Crystal & Space group & Method & Permittivity at 633 nm (ε1) & Permittivity at 633 nm (ε2) \\
\hline
Ca2Pd4Sn3Ge & P-4m2 & DFT-r2SCAN & -12 & 9.0 \\
Sc2CuZn & P4/mmm, #123 & DFT-r2SCAN & -0.33 & 11 \\
Sr3Au3Ga8 & C2/m, #12 & DFT-r2SCAN & -12 & 22 \\
LaAu4In5 & C2/m & DFT-r2SCAN & -11 & 20 \\
IrPd2Zn4 & I4/mmm, #139 & DFT-r2SCAN & -0.69 & 15 \\
Rh4Sb & I4/m, #87 & DFT-r2SCAN & -20 & 36 \\
La3Pt4P4 & Immm & DFT-r2SCAN & 3.8 & 13 \\
Ba3Rh8B6 & Fmmm & DFT-r2SCAN & 3.4 & 18 \\
Nb3AlB4 & Pmmm, #47 & DFT-r2SCAN & 5.5 & 22 \\
Ta2V3Ge & R-3m, #166 & DFT-r2SCAN & 4.5 & 28 \\
Y3HfSb5 & P6_3/mcm, #193 & r2SCAN+rVV10 & 7.1 & 25 \\
LuTc4Ge2 & Cmmm & DFT-r2SCAN & 17 & 18 \\
CaAg2Ga6 & Immm & DFT-r2SCAN & -4.4 & 31 \\
Rh2InSi & Cmcm, #63 & DFT-r2SCAN & 0.35 & 16 \\
BaSrAl2 & Amm2, #38 & DFT-r2SCAN & 0.08 & 10 \\
ScHf4Ti & C2 & DFT-r2SCAN & 5.6 & 24 \\
In5Ga2Sn & P-1, #2 & DFT-r2SCAN & -37 & 26 \\
Ta6MnRu & I4/mmm, #139 & DFT-r2SCAN & -0.10 & 24 \\
Nb5Pt4Zn & P4/mmm, #123 & DFT-r2SCAN & -6.5 & 30 \\
Y3IrPd2Sn3 & P-62m, #189 & DFT-r2SCAN & 8.7 & 17 \\
Ba4Zn6F19 & I23, #197 & DFT-r2SCAN & 1.4 & 0.15 \\
Y2RuB6 & Pbam, #55 & DFT-r2SCAN & 14 & 18 \\
Hf2Zr2Ni2In5 & P2/m, #10 & DFT-r2SCAN & 2.8 & 22 \\
Mg2Pd3In & P-3m1, #164 & DFT-r2SCAN & -8.3 & 5.2 \\
Nb4Al2C & Fd-3m & DFT-r2SCAN & -0.98 & 23 \\
CaMg2Cu4 & I4/mmm, #139 & DFT-r2SCAN & -18 & 9.9 \\
YTaRu2 & P4/mmm & DFT-r2SCAN & 8.3 & 23 \\
Sr4Pt9Al13 & P-6m2, #187 & DFT-r2SCAN & -9.2 & 15 \\
Pd6PtSi & R-3, #148 & DFT-r2SCAN & -8.3 & 19 \\
LaRu2Ga5 & Immm, #71 & DFT-r2SCAN & -2.6 & 16 \\
Mg6Ga5 & C2/m & DFT-r2SCAN & -25 & 27 \\
CaNi6Zn6 & Immm, #71 & DFT-r2SCAN & -9.5 & 16 \\